Calculated properties

compound; space group; theory; remark; total spin moment [μB per formula unit]
LiNbO2; P63/mmc; vdW-DF3-opt2; -; 0.00
Cs3InI4; Im-3m, No. 229; r2SCAN+rVV10; -; 0.00
hexagonal molybdenum(IV) telluride; -; vdW-DF3-opt2; -; 0.00
Ag2GaAlTe4; I-4, No. 82; r2SCAN+rVV10; -; 0.00
MnMo7; P4/mmm, No. 123; v2-sregTM; "doubtful: the run may have ended in a false, metastable or unconverged electronic or spin state; another spin order may be lower"; 1.76
Ru2Si3; I4/mmm; rev-vdW-DF2; another spin order may be lower; 0.73
Gd(NO3)(OH)2; P21; r2SCAN+rVV10; -; 0.00
CuTaO3; R-3c, No. 167; vdW-DF-cx; -; 0.00
CuNdO2; I4_1/amd, No. 141; PBE; another spin order may be lower; 2.93
Ag2LaLuS4; P2_1, No. 4; r²SCAN; -; 0.00
Ca2NiO4; I4/mmm, No. 139; r²SCAN; -; 0.08
Pt2AgSn2; P-3m1, No. 164; r²SCAN; -; 0.00
Ba2SnTe3; P-3m1, No. 164; r²SCAN; -; 0.00
HgAuBr3; Cm, No. 8; r2SCAN+rVV10; -; 0.00
Ta3Ru4Zn; Pmmm, No. 47; r²SCAN; -; 0.15
Co5NiPt3; P31m; r²SCAN; another spin order may be lower; 11.00
Sc2Ti2CuP4; P-6m2, No. 187; r²SCAN; -; 0.00
CoPd7Si2; I4/mmm, No. 139; PBEsol+SOC; another spin order may be lower; 2.54
Ni4W3MoO16; C2; r²SCAN; -; 0.00
NaFeVO4; Pc, No. 7; r2SCAN+U; -; 0.00
Mn3Co9O16; P-4m2, No. 115; r²SCAN; another spin order may be lower; 2.02
Ni7Pt5; Pmmm, No. 47; r²SCAN; -; 8.03
GaI3Cl6; R-3, No. 148; rev-vdW-DF2; -; 0.00
MnCr2O8; P-3, No. 147; rVV10; -; 3.00
Pt2Sn; I4/mmm, No. 139; r2SCAN+rVV10; -; 0.00
CrPtS4; P2/m, No. 10; rVV10; another spin order may be lower; 2.40
KTaSe3; Cmc2_1, No. 36; r²SCAN; -; 0.00
half-Heusler DyPtBi; -; PBEsol; other calculations of this phase find no net moment; 4.85
Cs3CuF5; C2/c; r²SCAN; the magnetic order is undecided; 1.00
MnCo5P; P4/mmm, No. 123; r²SCAN; another spin order may be lower; 9.62
Sc2MgB2O2; R-3m, No. 166; r²SCAN; -; 0.00
UAu2Sn; R-3m; PBEsol; -; 0.00